Simulation summary

Task: estimate the PBEsol+DMFT result for a (010) film of Pt5Ni (about 12 Å thick).
Answer: Sommerfeld coefficient γ 31.050 mJ/(mol K²)

Task: estimate the r2SCAN, harmonic, at constant volume result for Tb4Ga13 (Im-3m, cubic).
Answer: molar heat capacity at constant volume at 298 K (harmonic, r²SCAN) 411 J/(mol K)